{"compound": "Na4CdP2", "space_group": "R-3m", "system": "(10-11) surface, ending in Na over Na and P", "method": "r²SCAN+rVV10", "tensile surface stress averaged over directions [N/m]": 0.6}
{"compound": "ScPdCu", "space_group": "I4mm", "method": "DFT (r2SCAN)", "electrons per atom (filled shells, Sc 3d)": 1.8, "band centre from the Fermi level (filled shells, Sc 3d) [eV]": -2.14, "electrons per atom (filled shells, Pd 4d)": 9.4, "band centre from the Fermi level (filled shells, Pd 4d) [eV]": -3.21, "electrons per atom (filled shells, Cu 3d)": 9.7, "band centre from the Fermi level (filled shells, Cu 3d) [eV]": -2.81}
{"compound": "Ba3LaTe4(201) surface", "space_group": "Cmmm, No. 65", "system": "Te termination above Ba3LaTe2", "method": "r²SCAN+rVV10", "tensile surface stress averaged over directions [N/m]": 0.6}
{"compound": "Bi4V2O11", "space_group": "Cm, No. 8", "method": "DFT (r2SCAN)", "remark": "without LO-TO splitting", "top optical phonon [cm-1]": 957}